{"formula": "KPdRhF6", "sg": "P4mm", "xc": "r2SCAN", "unit cell volume (9 atoms) [Å³]": 139.6}
{"formula": "orthorhombic Sr2ZrPbO6", "sg": "Pmma", "xc": "PBEsol", "cell volume V [Å³]": 283.3, "number of formula units Z": 2}
{"formula": "Pt2Ni2AgIrAl6", "sg": "I4mm", "xc": "r2SCAN", "cell volume (24 atoms) [Å³]": 326.4}
{"formula": "hexagonal BaCdPH", "sg": "P6_3mc", "xc": "rev-vdW-DF2", "unit cell volume [Å³]": 188.8, "number of formula units Z": 2, "volume per atom [Å³]": 23.60}
{"formula": "Rh3MnAs4", "sg": "Pm", "xc": "HSE06", "volume of the conventional unit cell [Å³]": 126.7, "number of atoms in the cell": 8}
{"formula": "cubic LaY3N4", "sg": "Pm-3m", "xc": "PBE", "unit-cell volume (8 atoms) [Å³]": 126.4}
{"formula": "trigonal Ba2PbTe3", "sg": "P-3m1", "xc": "PET-OMat-S (machine-learned potential)", "volume of the conventional unit cell (6 atoms) [Å³]": 248.7}
{"formula": "monoclinic Nb6Co2BiSb", "sg": "Pm", "xc": "r²SCAN+rVV10", "conventional cell volume (Z = 1) [Å³]": 180.2}
{"formula": "tetragonal CrIr8", "sg": "I4/mmm", "xc": "r2SCAN", "unit-cell volume (18 atoms) [Å³]": 251.6}
{"formula": "orthorhombic Cs4Cu2PSb", "sg": "Amm2", "xc": "r2SCAN", "cell volume V [Å³]": 586.4, "number of formula units Z": 2}
{"formula": "orthorhombic Ba2Ru4Ge2AsP", "sg": "Amm2", "xc": "HSE06", "volume of the unit cell [Å³]": 411.8, "number of formula units Z": 2}
{"formula": "TiMo4Al3", "sg": "I4/mmm", "xc": "HSE06", "unit cell volume (16 atoms) [Å³]": 243.9}
{"formula": "orthorhombic La2NiGa3", "sg": "Pmm2", "xc": "HSE06", "unit-cell volume (6 atoms) [Å³]": 135.1}
{"formula": "tetragonal CsCaP", "sg": "P4/nmm", "xc": "HSE06", "unit cell volume (6 atoms) [Å³]": 210.2}
{"formula": "rhombohedral SbAs7", "sg": "R3", "xc": "r²SCAN+rVV10", "unit cell volume (hexagonal axes, 24 atoms) [Å³]": 593.0}
{"formula": "rhombohedral Mg2InSbO6", "sg": "R3", "xc": "r²SCAN+rVV10", "unit-cell volume (hexagonal axes, 30 atoms) [Å³]": 335.1}
{"formula": "Ru3Ag2Co7", "sg": "P3m1", "xc": "PET-OMat-S (machine-learned potential)", "unit cell volume [Å³]": 154.6, "number of atoms in the cell": 12}
{"formula": "rhombohedral ScIn3S6", "sg": "R-3", "xc": "r2SCAN", "volume of the unit cell (hexagonal axes) [Å³]": 1321, "number of atoms in the cell": 60, "volume per atom [Å³]": 22.02}
{"formula": "trigonal KLiGeF6", "sg": "P31c", "xc": "HSEsol", "unit cell volume (18 atoms) [Å³]": 262.8}
{"formula": "tetragonal zirconium monosulfide", "sg": "P4/nmm", "xc": "PBEsol", "conventional cell volume (4 atoms) [Å³]": 69.22}
{"formula": "orthorhombic IrPt3", "sg": "Cmmm", "xc": "PBEsol", "unit cell volume [Å³]": 118.3, "number of formula units Z": 2}
{"formula": "Zr3Nb3Pt2", "sg": "R32", "xc": "PET-OMAD-S (machine-learned potential)", "unit cell volume (hexagonal axes) [Å³]": 434.2, "number of formula units Z": 3}
{"formula": "PbAlO3", "sg": "Pm-3m", "xc": "r2SCAN", "unit cell volume [Å³]": 53.63, "number of formula units Z": 1}
{"formula": "manganese orthosilicate olivine", "xc": "LAK", "volume of the conventional unit cell (28 atoms) [Å³]": 328.7}